DFT results

compound  space group  case  theory  remark  result
AgCrP2S6  P2/c, #13  ε_[001] = -2.4%, uniaxial  PBEsol+DMFT  not the ground state  largest persistent d-electron local moment in the paramagnet 3.122 Bohr magnetons; maximum short-time (τ = 0) d-shell moment 3.333 Bohr magnetons
LaMgRh2Si2  P-3m1, #164  -  r2SCAN  -  stiffness coefficient c11 222 GPa; stiffness coefficient c12 79.0 GPa; stiffness coefficient c13 65.2 GPa; stiffness coefficient c33 179 GPa; stiffness coefficient c44 62.7 GPa; stiffness coefficient c14 21.3 GPa
FrRb2Ag3Bi2  R-3m  -  PET-MAD-S 1.6 (machine-learned potential)  -  minimum optical phonon frequency ω_min at the Γ point (imaginary modes negative) 27.53 cm⁻¹
Pb5Te2  R-3m  -  r2SCAN, from the optical spectrum  -  plasma frequency ωp of the free electrons 2.38 eV